Calculated properties

CaMn$_3$V$_4$O$_{12}$ (space group C2/m) was studied in r2SCAN+U, where its cell volume V (Z = 2) equals 406.0 Å³.
LaPdZn$_2$Si (space group Imm2) was studied in PET-OMAD-S (machine-learned potential) (remark: doubtful: it relaxed to a cell whose proportions differ from the given one's by over 8%), where its cell volume V (10 atoms) equals 181.8 Å³ and its volume per atom equals 18.18 Å³.
Within r²SCAN, ScGeH (space group Pnma) is found to have a cell volume V of 158.4 Å³ and a number of formula units Z of 4.
tetragonal Mo$_2$N was studied in CHGNet 0.3.0 (machine-learned potential), where its cell volume V (Z = 4) equals 146.4 Å³.
Within PBEsol, NaZnSb (space group P6$_3$/mmc) is found to have a cell volume V of 153.1 Å³ and a number of atoms in the cell of 6.
Sc$_5$MgSi (space group Cmcm) was studied in r²SCAN, where its cell volume V (Z = 4) equals 639.8 Å³ and its volume per atom equals 22.85 Å³.
Au$_5$CuSn$_6$ (space group P$\bar{3}$m1) was studied in r²SCAN, where its cell volume V equals 266.4 Å³ and its number of formula units Z equals 1.
Within PBEsol, VSi$_5$C$_5$Sn (space group Cm) is found to have a cell volume V of 285.4 Å³ and a number of atoms in the cell of 24.